{"compound": "Zr3C2N", "space_group": "P-3m1", "system": "(10-10) surface, 8.5 Å film", "method": "DFT-PBEsol", "average DOS within approximately ±0.2 eV of the Fermi level [states/eV per atom]": 0.613}